revPBE predicts that cubic Laves phase Cr$_{2}$Hf has a cell volume V of 363.1 Å³ and a number of atoms in the cell of 24.
HSE06 gives In$_{2}$NaBr$_{3}$ (space group Immm, #71) a unit cell volume (12 atoms) of 408.1 Å³.
r²SCAN+rVV10 predicts that AlP (space group P4$_{2}$/mnm, #136) has a unit cell volume of 171.0 Å³, a number of formula units Z of 4 and a volume per atom of 21.38 Å³.
PBEsol gives SnPbCs$_{2}$Br$_{6}$ (space group P4/mmm, #123) a cell volume V (Z = 1) of 392.5 Å³.
r²SCANh predicts that BiGa$_{7}$In$_{6}$P$_{14}$ (space group R3, #146) has a volume of the unit cell (hexagonal axes) of 1955 Å³ and a number of atoms in the cell of 84.
r2SCAN gives Ni2RhBe3 (space group P4/mmm) a volume of the conventional unit cell of 56.34 Å³, a number of formula units Z of 1 and a volume per atom of 9.390 Å³.
MS-B86bl predicts that Cu$_{2}$TiSb (space group P4/mmm, #123) has a unit-cell volume of 61.11 Å³, a number of atoms in the cell of 4 and a volume per atom of 15.28 Å³.
RPBE predicts that TiTaMoAl9 (space group Fmm2) has a unit cell volume (48 atoms) of 756.2 Å³.
r²SCAN+U predicts that CrLi$_{3}$F$_{6}$ (space group R$\bar{3}$, #148) has a volume of the unit cell (hexagonal axes, 30 atoms) of 299.1 Å³.
PBE gives TaSiC$_{2}$ (space group P6$_{3}$mc, #186) a cell volume V of 100.1 Å³ and a number of atoms in the cell of 8.
rev-vdW-DF2 gives BN (space group Fm-3m) a cell volume V (8 atoms) of 43.03 Å³.
rVV10 gives Sb2SeTe2 (space group P2/m) a volume of the conventional unit cell of 322.4 Å³, a number of formula units Z of 2 and a volume per atom of 32.24 Å³.
PBE+D3(BJ) predicts that BiSb$_{3}$Se$_{3}$Te$_{3}$ (space group Cm, #8) has a unit-cell volume (Z = 2) of 589.7 Å³ and a volume per atom of 29.49 Å³.
r2SCAN predicts that ordered DySe$_{0.5}$S$_{0.5}$ (space group R3m, #160) has a unit cell volume (hexagonal axes, 12 atoms) of 268.9 Å³.
optB88-vdW predicts that K3SmGa3B12S12I (space group P6322) has a volume of the conventional unit cell (Z = 2) of 1341 Å³.
PET-OMAD-S+D3(BJ) (machine-learned potential) gives NbP (space group I41md) a volume of the conventional unit cell (8 atoms) of 120.3 Å³.
HSE06 predicts that TiZrSc$_{6}$O$_{2}$ (space group Cm, #8) has a unit-cell volume of 372.8 Å³, a number of formula units Z of 2 and a volume per atom of 18.64 Å³.
r2SCAN predicts that ZrBaSiO$_{5}$ (space group C2/c, #15) has a unit cell volume (Z = 4) of 460.2 Å³.
PBEsol predicts that bcc Ru has a volume of the conventional unit cell (2 atoms) of 27.29 Å³.
PET-OMat-S (machine-learned potential) gives Ga3AlP2As2 (space group Fmm2) a unit cell volume of 711.8 Å³ and a number of formula units Z of 4.
SCAN gives NiSi$_{2}$P$_{3}$ (space group Cm, #8) a unit-cell volume of 409.4 Å³ and a number of formula units Z of 4.
PBEsol predicts that NbTaSrLi$_{2}$O$_{7}$ (space group I4mm, #107) has a cell volume V (24 atoms) of 281.8 Å³.
rev-vdW-DF2 predicts that Ge2SSe (space group Pmn21) has a cell volume of 178.4 Å³ and a number of formula units Z of 2.
r2SCAN predicts that AlGaBAs$_{2}$P (space group P1, #1) has a unit-cell volume (12 atoms) of 225.2 Å³.